r2SCAN+rVV10 predicts that In3Se3S in P-3m1 has a unit cell volume (Z = 2) of 362.7 Å³.
r²SCAN predicts that MnZn$_{2}$As$_{2}$ in P$\bar{3}$m1, #164 has a cell volume V (5 atoms) of 93.00 Å³ and a volume per atom of 18.60 Å³.
SevenNet-0 (machine-learned potential) gives MgYHgTl in F$\bar{4}$3m, #216 a unit cell volume of 391.2 Å³ and a number of atoms in the cell of 16.
vdW-DF-cx predicts that Hf2Zr2CN3 in R-3m has a cell volume (hexagonal axes) of 285.8 Å³ and a number of formula units Z of 3.
PET-OMat-S (machine-learned potential) gives Cr3N in P6322 a volume of the unit cell (8 atoms) of 80.62 Å³.
r²SCAN gives CsMo$_{3}$S$_{3}$ in P6$_{3}$/m, #176 a volume of the conventional unit cell (14 atoms) of 339.8 Å³.
r²SCAN gives CaIn$_{3}$Ge$_{4}$ in P2/c, #13 a unit cell volume of 1979 Å³ and a number of atoms in the cell of 80.
r²SCAN gives Ca$_{3}$Pd$_{2}$In$_{3}$ in P$\bar{6}$2m, #189 a cell volume V (Z = 1) of 195.4 Å³.
r2SCAN+U predicts that ScCrVO$_{7}$ in P1, #1 has a unit cell volume (10 atoms) of 146.1 Å³.
PBEsol gives Ba$_{2}$ScAuO$_{4}$ in P4/mmm, #123 a unit cell volume (8 atoms) of 139.1 Å³.
PBEsol gives Y$_{4}$SnGeSe$_{2}$ in P2/m, #10 a volume of the conventional unit cell (8 atoms) of 200.3 Å³.
r²SCAN predicts that ZnSe$_{2}$ in Fm$\bar{3}$m, #225 has a unit cell volume of 257.0 Å³ and a number of atoms in the cell of 12.
r2SCAN+U gives LiV$_{4}$O$_{10}$ in Pm, #6 a unit cell volume of 185.5 Å³, a number of atoms in the cell of 15 and a volume per atom of 12.37 Å³.
r²SCAN predicts that tetragonal CeCo₄B₄ in P4₂/nmc, tetragonal has a unit cell volume of 177.7 Å³ and a number of formula units Z of 2.
PET-MAD-S 1.6+D3(BJ) (machine-learned potential) predicts that SnPtS$_{2}$Se$_{2}$ in P2/m, #10 has a volume of the unit cell (Z = 1) of 134.3 Å³.
PBEsol gives CsCuS2 in Cmcm a unit cell volume (16 atoms) of 544.8 Å³.
r²SCAN gives LiMgTi$_{2}$VC$_{2}$O$_{3}$ in R3m, #160 a volume of the conventional unit cell (hexagonal axes, 30 atoms) of 282.9 Å³ and a volume per atom of 9.430 Å³.
MACE-MPA-0 (machine-learned potential) predicts that Hf$_{8}$NiPd in P4/mmm, #123 has a volume of the unit cell of 201.7 Å³ and a number of formula units Z of 1.
r²SCAN predicts that NbPd2Sn in Fm-3m has a unit cell volume of 273.6 Å³, a number of atoms in the cell of 16 and a volume per atom of 17.10 Å³.
AM05 predicts that ScTl$_{2}$InCl$_{6}$ in R3, #146 has a volume of the unit cell (hexagonal axes) of 956.1 Å³ and a number of formula units Z of 3.
r²SCAN predicts that Er2Rh2Al in Immm has a volume of the conventional unit cell (10 atoms) of 194.5 Å³.
MACE-MPA-0 (machine-learned potential) gives L12 CoPd$_{3}$ a unit cell volume of 58.36 Å³ and a number of formula units Z of 1.
PBEsol predicts that Mg3Rh4Pd2Ga2Sb in I4/mmm has a cell volume (Z = 4) of 714.2 Å³.
PBEsol gives GaAlB$_{2}$Sb$_{4}$ in Amm2, #38 a volume of the unit cell of 367.9 Å³ and a number of formula units Z of 2.
PET-MAD-S 1.6 (machine-learned potential) gives Zn$_{4}$S$_{2}$SeTe in Pm, #6 a volume of the unit cell of 179.9 Å³ and a number of formula units Z of 1.
r²SCAN gives PdNiSn$_{4}$ in R$\bar{3}$m, #166 a cell volume V (hexagonal axes, Z = 3) of 385.2 Å³.
r²SCAN gives Ni$_{8}$BC$_{3}$ in P422, #89 a unit cell volume (12 atoms) of 102.4 Å³ and a volume per atom of 8.530 Å³.
HSEsol predicts that Mg$_{13}$Cd$_{7}$Zn$_{14}$GeSe$_{35}$ in P1, #1 has a unit-cell volume (70 atoms) of 1744 Å³.
r²SCAN predicts that Ca$_{3}$WN$_{3}$ in P6$_{3}$/m, #176 has a unit cell volume (14 atoms) of 251.7 Å³.
r²SCAN gives Li$_{2}$ZnSiTe$_{4}$ in I$\bar{4}$2m, #121 a unit-cell volume (Z = 2) of 463.2 Å³.
PET-OMat-S (machine-learned potential) gives MgHfIr$_{2}$ in Immm, #71 a cell volume V (8 atoms) of 130.3 Å³.
PBEsol predicts that HfZrTi$_{2}$O$_{8}$ in Pm, #6 has a volume of the conventional unit cell (12 atoms) of 127.4 Å³.